With r2SCAN, we obtain for Pt12Ga3Sn (P4/mmm, tetragonal) a shear modulus of 83.5 GPa, a Young's modulus of 224 GPa, a Poisson ratio of 0.34, a density of 18.1 g/cm³, a hydrostatic bulk modulus of 235 GPa and a universal anisotropy index of 0.12.

With PBEsol, we obtain for W3Ge5As (C2, monoclinic) (keeping the Ta3Ge5As lattice) a density of states within about 0.2 eV of the Fermi level of 0.403 states/eV per atom.

With HSE06, we obtain for a nearest-neighbor Sn(C)–Sn(C) pair in diamond (carbon) (remark: Sn_C–Sn_C(0) may not be converged) a net spin moment (charge 0) of 0 μB.

With r2SCAN, we obtain for monoclinic copper(II) niobate (P21/c, monoclinic) a percent change of axes for 1 percent of volume (a) of 0.20, a percent change of axes for 1 percent of volume (b) of 0.35 and a percent change of axes for 1 percent of volume (c) of 0.45.

With HSE06, we obtain for an O(i) center in O60Al40 glass (remark: this method missed its lab check; a learned potential made the glass) a standard deviation over sites of the vertical level above valence band (charge +1 to 0) of 0.90 eV and a standard deviation over sites of the vertical level above valence band (charge -1 to -2) of 0.66 eV.

Calculations on Ta2VGeSi5 (C2, monoclinic) with LAK yield a theoretical band gap of 0.00 eV.

With r2SCAN+D3(BJ), we obtain for TiSnPtS6 (P3m1, trigonal) (+1.8% [1-100]/[11-20] shear strain) a theoretical band gap of 0.43 eV.

With r2SCAN+rVV10, we obtain for Pnma LaYO3(100) on Pm-3m RuAl(110) (remark: an idealized interface; this method failed its lab check) an inverse interface capacitance with relaxed ions of 0.2 m²/F and an added equivalent oxide thickness with relaxed ions of 0.1 Å.

Calculations on ordered Ag2Sn0.5Ge0.5 (P1, triclinic) with r2SCAN yield a volume of 18.7 Å³ per atom.

With r2SCAN+rVV10, we obtain for a (110)-oriented In2ClF2 surface (I4/mmm, tetragonal) a surface energy of 0.12 J/m².

With HSE06, we obtain for C30H48O2 (P-1, triclinic) a theoretical band gap of 3.84 eV.

With r2SCAN, we obtain for Zr5Sn3B (P63/mcm, hexagonal) a permittivity at 633 nm (ε1) of 11 and a permittivity at 633 nm (ε2) of 20.

With LDA, we obtain for SrCaAg4Ge2S8 (P222, orthorhombic) an energy of mixing from SrAg2GeS4 and CaAg2GeS4 in the I222 structure of 1.050 meV/atom.

Calculations on Tl2TcI2Br4 (C2/m) with r2SCAN+rVV10 yield a nearest neighbours (Tc–Br) of 2.51 Å, a nearest neighbours (Tc–I) of 2.74 Å and a nearest neighbours (Tl–Br) of 3.44 Å.

Calculations on a H(i) center in SrCu2O4 (I41/a, tetragonal) with HSE06 yield a transition level above valence band (+1/0) of 1.37 eV and a transition level below conduction band (+1/0) of 0.95 eV.

With r2SCAN shifted to the HSE06 gap, we obtain for CuZrF6 (copper(II) hexafluorozirconate) (I4/mmm, tetragonal) an onset of direct absorption at 1 per μm of 4.62 eV, a theoretical onset above band gap of 0.20 eV, an onset of direct absorption at 10 per μm of 9.50 eV, a direct absorption at 589 nm of 0.00 per μm and an efficiency of an ideal solar cell 0.5 μm thick by direct absorption of 0.0 %.